DFT results

Q: What does r²SCAN give for SrZrTiO5 (strontium zirconium titanium oxide) in C2/c?
A: The total spin moment is 0.00 μB/formula unit.

Q: What does r²SCAN give for SrCd2P2 (strontium cadmium phosphide) in P-3m1?
A: The magnetic moment per formula unit is 0.00 μB.